First-principles data

At the r2SCAN + SOC level, the manganese bismuth telluride Mn2BiTe [P-6m2] shows a μ_orb of Mn (spins ∥ c) of 0.050 μ_B. At the r2SCAN + SOC level, GeVF4 [Pmn2_1] shows a μ_orb of V (spins ∥ a) of -0.030 μ_B and a μ_orb of V (spins ∥ c) of -0.030 μ_B. According to r2SCAN + SOC, intermetallic CoNi5Pd12 [Cmmm] has a μ_orb of Co (spins ∥ c) of 0.082 μ_B. At the r2SCAN + SOC level, intermetallic WFe4Ru [F-43m] shows a μ_orb of W (spins ∥ a) of -0.059 μ_B, a μ_orb of Fe (spins ∥ a) of 0.098 μ_B and a μ_orb of Ru (spins ∥ a) of 0.079 μ_B. At the r2SCAN + SOC level, intermetallic CrCoIr6 [P4/mmm] shows a μ_orb of Co (spins ∥ c) of 0.093 μ_B and a Cr orbital magnetic moment (spin quantization axis along [110]) of 0.055 μ_B. At the r2SCAN + SOC level, the hafnium chromium germanide HfCrGe [Pnma] shows a μ_orb of Cr (spins ∥ c) of -0.030 μ_B and a μ_orb of Cr (spins ∥ a) of -0.031 μ_B. According to r2SCAN + SOC, the yttrium cobalt germanide Y2Co3Ge [P6_3/mmc] has a μ_orb of Y (spins ∥ c) of -0.004 μ_B, a μ_orb of Co (spins ∥ c) of 0.070 μ_B and a μ_orb of Co (spins ∥ a) of 0.074 μ_B. At the r2SCAN + SOC level, intermetallic Co2Pt [Immm] shows a μ_orb of Co (spins ∥ c) of 0.078 μ_B and an orbital magnetic moment of cobalt with spins along the b axis of 0.072 μ_B.